First-principles data

## Hg2SiTe4 [I-4, #82]
r²SCAN+rVV10 results
average self-force constant of Hg: 59 N/m
average self-force constant of Si: 176 N/m
average self-force constant of Te: 104 N/m